Calculations on ZrFeSi [Pnma] with r2SCAN meta-GGA yield a volume of the unit cell (Z = 4) of 184.9 Å³ and a volume per atom of 15.41 Å³.